DFT results

Task: estimate the r2SCAN+U result for VTa2CeO8 (C2/m).
Answer: magnetic moment 3.0 μB/formula unit

Q: What does hybrid DFT (HSE06) give for Co4Ni5Pt (Amm2) (remark: another spin order may be lower)?
A: The total spin moment is 12.40 μB per formula unit.